DFT results

crystal	space group	case	method	remark	result
ordered Ga₀.₂Al₀.₈Sb	Imm2	Mn replacing Ga (MnGa), under the most favorable growth conditions for the defect	r2SCAN+rVV10 with HSE06 band edges	further charges may be stable	formation energy in the -1 charge state with the Fermi level at the valence band maximum 1.22 eV; formation energy in the -2 charge state with the Fermi level at the valence band maximum 3.36 eV
SrLaAsSe	R3m	F on Se's site, in the growth that favours it most	r2SCAN+rVV10 with HSE06 band edges	-	formation energy in the +1 charge state with the Fermi level at the valence band maximum -0.53 eV; formation energy in the 0 charge state with the Fermi level at the valence band maximum 0.82 eV
Pd₃Ta₂Se₈	Pbam	N replacing Se (NSe), 4g site at (0.03, 0.84, 0), under growth conditions most favorable to the defect	r2SCAN with HSE06 band edges	-	formation energy in the +1 charge state with the Fermi level at the valence band maximum 2.15 eV; formation energy in the -1 charge state with the Fermi level at the valence band maximum 2.97 eV
ZrCaGeO₅	P1̄	La replacing Ca (LaCa), under the most favorable growth conditions for the defect	r2SCAN with HSE06 band edges	-	formation energy in the +1 charge state with the Fermi level at the valence band maximum -3.29 eV; formation energy in the -1 charge state with the Fermi level at the valence band maximum 6.24 eV
half-Heusler SnAuSc	-	vacant Sc site (VSc), under the most favorable growth conditions for the defect	r2SCAN with HSE06 band edges	further charges may be stable	formation energy in the -3 charge state with the Fermi level at the valence band maximum 1.53 eV
Ba4SeS3	Cmmm	S vacancy, site 4e at 0.25 0.25 0, in the growth that favours it most	r2SCAN+rVV10 with HSE06 band edges	further charges may be stable	formation energy in the +2 charge state with the Fermi level at the valence band maximum -4.30 eV; formation energy in the +1 charge state with the Fermi level at the valence band maximum -2.60 eV; formation energy in the 0 charge state with the Fermi level at the valence band maximum 0.38 eV
La3SbS6	Cmc21	Te on Sb's site, in the growth that favours it most	r2SCAN+rVV10 with HSE06 band edges	-	formation energy in the 0 charge state with the Fermi level at the valence band maximum 0.86 eV; formation energy in the -1 charge state with the Fermi level at the valence band maximum 1.55 eV
zincblende InAs	F4̄3m	Zn replacing In (ZnIn), under the most favorable growth conditions for the defect	r2SCAN+rVV10 with HSE06 band edges	-	formation energy in the 0 charge state with the Fermi level at the valence band maximum 0.56 eV; formation energy in the -1 charge state with the Fermi level at the valence band maximum 0.58 eV
Sr₃As₄	Fdd2	C replacing As (CAs), Wyckoff position 16b at (0.09, 0.5, 0.0), most favourable chemical potential limit for the defect	r2SCAN+rVV10 with HSE06 band edges	-	formation energy in the +1 charge state with the Fermi level at the valence band maximum 2.77 eV; formation energy in the 0 charge state with the Fermi level at the valence band maximum 3.39 eV; formation energy in the -1 charge state with the Fermi level at the valence band maximum 4.33 eV
defect chalcopyrite Ga₂ZnTe₄	I4̄	native Ga interstitial (Gaᵢ), under the most favorable growth conditions for the defect	r2SCAN+rVV10 with HSE06 band edges	-	formation energy in the +2 charge state with the Fermi level at the valence band maximum 0.61 eV; formation energy in the +1 charge state with the Fermi level at the valence band maximum 1.08 eV; formation energy in the -1 charge state with the Fermi level at the valence band maximum 4.20 eV
R-Nb₂O₅	-	N replacing O (NO), 4i site, fractional coordinates 0.15, 0, 0.51, growth regime where this defect forms most readily	r2SCAN with HSE06 band edges	-	formation energy in the 0 charge state with the Fermi level at the valence band maximum 3.60 eV; formation energy in the -1 charge state with the Fermi level at the valence band maximum 5.48 eV
Hf3ZrS8	R-3m	interstitial Hf, in the growth that favours it most	r2SCAN+rVV10 with HSE06 band edges	further charges may be stable	formation energy in the +4 charge state with the Fermi level at the valence band maximum -3.99 eV
AgSnO(PO4)	C2/c	Cl on O's site, site 4e at 0 0.08 0.25, in equilibrium with the phases into which the crystal would decompose	r2SCAN with HSE06 band edges	further charges may be stable	formation energy in the -1 charge state with the Fermi level at the valence band maximum 7.25 eV
CaFe2O4-type Y₂SrO₄	-	Cl replacing O (ClO), 4c site (0.07, 0.25, 0.58), most favorable growth conditions for this defect	r2SCAN with HSE06 band edges	further charges may be stable	formation energy in the +1 charge state with the Fermi level at the valence band maximum -2.02 eV
Pb₃Li₁₄Rb₂O₁₄	Immm	Pb on the Li site (PbLi), 16o site at fractional coordinates 0.23, 0.34, 0.13, growth conditions minimizing the defect's formation energy	r2SCAN with HSE06 band edges	further charges may be stable	formation energy in the +3 charge state with the Fermi level at the valence band maximum -2.57 eV; formation energy in the +2 charge state with the Fermi level at the valence band maximum -1.20 eV
In₂SrS₄	Fddd	In on the S site (InS), 32h site at (0.02, -0.0, 0.66), under the most favorable growth conditions for the defect	r2SCAN+rVV10 with HSE06 band edges	further charges may be stable	formation energy in the +1 charge state with the Fermi level at the valence band maximum 0.44 eV; formation energy in the 0 charge state with the Fermi level at the valence band maximum 2.79 eV; formation energy in the -1 charge state with the Fermi level at the valence band maximum 5.24 eV; formation energy in the -2 charge state with the Fermi level at the valence band maximum 8.50 eV; formation energy in the -3 charge state with the Fermi level at the valence band maximum 11.54 eV
CoSrKH₆	F4̄3m	Ho replacing Sr (HoSr), in equilibrium with the competing phases the host would decompose into	r2SCAN with HSE06 band edges	further charges may be stable	formation energy in the +1 charge state with the Fermi level at the valence band maximum -2.31 eV
Al₂Ba₃F₁₂	Pnnm	interstitial H (Hᵢ), under the most favorable growth conditions for the defect	r2SCAN with HSE06 band edges	-	formation energy in the +1 charge state with the Fermi level at the valence band maximum -3.62 eV; formation energy in the -1 charge state with the Fermi level at the valence band maximum 8.67 eV
alpha-BeI₂	Ibam	F replacing I (FI), in equilibrium with the competing phases the host would decompose into	r2SCAN+rVV10 with HSE06 band edges	-	formation energy in the 0 charge state with the Fermi level at the valence band maximum 0.59 eV; formation energy in the -1 charge state with the Fermi level at the valence band maximum 5.61 eV; formation energy in the -2 charge state with the Fermi level at the valence band maximum 9.33 eV
ordered AgGa₀.₅Al₀.₅S₂	I4̄	vacant S site (VS), under the most favorable growth conditions for the defect	r2SCAN with HSE06 band edges	-	formation energy in the +2 charge state with the Fermi level at the valence band maximum 0.27 eV; formation energy in the +1 charge state with the Fermi level at the valence band maximum 2.00 eV; formation energy in the 0 charge state with the Fermi level at the valence band maximum 1.87 eV; formation energy in the -1 charge state with the Fermi level at the valence band maximum 4.03 eV; formation energy in the -2 charge state with the Fermi level at the valence band maximum 6.73 eV
C₉H₇NO₄Zn	C2/c	vacant H site (VH), 8f site at (0.23, 0.17, 0.12), in equilibrium with the host's decomposition products	r2SCAN+rVV10 with HSE06 band edges	-	formation energy in the +1 charge state with the Fermi level at the valence band maximum -1.04 eV; formation energy in the 0 charge state with the Fermi level at the valence band maximum 1.30 eV; formation energy in the -1 charge state with the Fermi level at the valence band maximum 4.49 eV
AuAgCl₄	C2/c	F replacing Cl (FCl), 8f site at (0.12, 0.02, 0.41), in equilibrium with the host's decomposition products	r2SCAN+rVV10 with HSE06 band edges	-	formation energy in the +1 charge state with the Fermi level at the valence band maximum -0.02 eV; formation energy in the 0 charge state with the Fermi level at the valence band maximum 0.15 eV; formation energy in the -1 charge state with the Fermi level at the valence band maximum 2.31 eV
Ca5Bi3F	I4/mcm	Sn on Bi's site, site 4a at 0 0 0.25, in the growth that favours it most	r2SCAN+rVV10 with HSE06 band edges	-	formation energy in the 0 charge state with the Fermi level at the valence band maximum 0.28 eV; formation energy in the -1 charge state with the Fermi level at the valence band maximum 0.29 eV
CdCuAgSiTe₄	I4̄	Ag on the Cd site (AgCd), under the most favorable growth conditions for the defect	r2SCAN+rVV10 with HSE06 band edges	-	formation energy in the 0 charge state with the Fermi level at the valence band maximum 0.42 eV; formation energy in the -1 charge state with the Fermi level at the valence band maximum 0.46 eV